Simulation summary

When Ag2CaGeSe4 [Pmn2_1] is calculated with r2SCAN+rVV10, the electric field gradient (EFG) V_zz at silver nuclei is -4.77 ×10²¹ V/m², the silver electric field gradient (EFG) asymmetry parameter is 0.91, the electric field gradient (EFG) V_zz at calcium nuclei is -2.09 ×10²¹ V/m², the calcium electric field gradient (EFG) asymmetry parameter is 0.74, the Ca quadrupolar coupling constant C_Q (absolute value) is 2.06 MHz and the highest zero-field quadrupole resonance frequency of the Ca nuclei is 0.416 MHz.

We ran r2SCAN on CaO6Ta2 [C2/m] and found that its electric field gradient (EFG) V_zz at calcium nuclei is 3.06 ×10²¹ V/m², its calcium electric field gradient (EFG) asymmetry parameter is 0.10, its Ca quadrupolar coupling constant C_Q (absolute value) is 3.02 MHz, its highest zero-field quadrupole resonance frequency of the Ca nuclei is 0.646 MHz, its electric field gradient (EFG) V_zz at tantalum nuclei is -15.3 ×10²¹ V/m² and its tantalum electric field gradient (EFG) asymmetry parameter is 0.20.

When CrF6LiNa2 [P2_1/c] is calculated with r2SCAN+U, the electric field gradient (EFG) V_zz at sodium nuclei is -0.58 ×10²¹ V/m², the sodium electric field gradient (EFG) asymmetry parameter is 0.31, the Na quadrupolar coupling constant C_Q (absolute value) is 1.45 MHz, the highest zero-field quadrupole resonance frequency of the Na nuclei is 0.737 MHz, the electric field gradient (EFG) V_zz at lithium nuclei is 0.016 ×10²¹ V/m² and the lithium electric field gradient (EFG) asymmetry parameter is 0.84.

When C3La2Mo2 [C2/m] is calculated with r2SCAN, the electric field gradient (EFG) V_zz at lanthanum nuclei is -17.2 ×10²¹ V/m², the lanthanum electric field gradient (EFG) asymmetry parameter is 0.68, the La quadrupolar coupling constant C_Q (absolute value) is 85.8 MHz, the highest zero-field quadrupole resonance frequency of the La nuclei is 17.5 MHz, the electric field gradient (EFG) V_zz at molybdenum nuclei is -19.2 ×10²¹ V/m² and the molybdenum electric field gradient (EFG) asymmetry parameter is 0.34.

We ran r2SCAN on AgMgPO4 [I-4] and found that its electric field gradient (EFG) V_zz at phosphorus nuclei is -0.22 ×10²¹ V/m², its phosphorus electric field gradient (EFG) asymmetry parameter is 0.00, its electric field gradient (EFG) V_zz at oxygen nuclei is 8.29 ×10²¹ V/m², its oxygen electric field gradient (EFG) asymmetry parameter is 0.43, its O quadrupolar coupling constant C_Q (absolute value) is 5.13 MHz and its highest zero-field quadrupole resonance frequency of the O nuclei is 1.49 MHz.

We ran r2SCAN on BaIrRuSi2 [I-4m2] and found that its electric field gradient (EFG) V_zz at silicon nuclei is 2.86 ×10²¹ V/m² and its silicon electric field gradient (EFG) asymmetry parameter is 0.21.

When orthorhombic CaMnO3 is calculated with r2SCAN+U, the electric field gradient (EFG) V_zz at calcium nuclei is -2.11 ×10²¹ V/m², the calcium electric field gradient (EFG) asymmetry parameter is 0.81, the Ca quadrupolar coupling constant C_Q (absolute value) is 2.08 MHz, the highest zero-field quadrupole resonance frequency of the Ca nuclei is 0.416 MHz, the electric field gradient (EFG) V_zz at manganese nuclei is -0.35 ×10²¹ V/m² and the manganese electric field gradient (EFG) asymmetry parameter is 0.55.

We ran r2SCAN+U+rVV10 on Br6CrLiRb2 [P-3m1] and found that its electric field gradient (EFG) V_zz at bromine nuclei is 24.1 ×10²¹ V/m², its bromine electric field gradient (EFG) asymmetry parameter is 0.18, its Br quadrupolar coupling constant C_Q (absolute value) is 180 MHz and its highest zero-field quadrupole resonance frequency of the Br nuclei is 90.2 MHz.